Calculated properties

Formula & Space group & System & Functional & Frequency at 50% cumulative lattice thermal conductivity for 100 nm grains [1/cm] & Frequency at 90% cumulative lattice thermal conductivity for 100 nm grains [1/cm] \\
\hline
As$_{3}$MnS$_{6}$Tl & No. 159 & at 300 K & r2SCAN meta-GGA & 56 & 290 \\
Cl$_{2}$O$_{7}$Sm$_{2}$Ta$_{2}$ & No. 12 & at 600 K & r2SCAN meta-GGA & 80 & 373 \\
AsCaLaTe & No. 160 & at 300 K & r²SCAN+rVV10 & 64 & 121 \\
CaF$_{4}$Fe & No. 15 & at 300 K & r²SCAN+U & 80 & 251 \\